Computed values

La₆ZnSi₂ (lanthanum zinc silicide) in Ama2, No. 40 (spin-orbit: if heavy) was studied in r²SCAN, where its Allen-Dynes logarithmic average frequency ωln (r2SCAN, any SOC correction included) equals 7.2 meV, its r2SCAN London penetration depth λL in the clean limit, including any SOC correction equals 158 nm, its r2SCAN superconducting coherence length in the clean limit, including any spin-orbit correction equals 13 nm, its relative width of the superconducting gap distribution on the Fermi surface in r2SCAN, with any spin-orbit coupling correction equals 18 %, its λ × mean-squared phonon energy from r2SCAN (SOC correction included, if any) equals 126 meV² and its Bc(0 K) equals 116 mT.
Within r²SCAN, the Ru-Cu-Al compound Ru₅CuAl₆ in P3̄m1, No. 164 (spin-orbit: if heavy) is found to have an Allen-Dynes logarithmic average frequency ωln (r2SCAN, any SOC correction included) of 22.1 meV and an electron–phonon coupling constant times mean square phonon energy of 133 meV².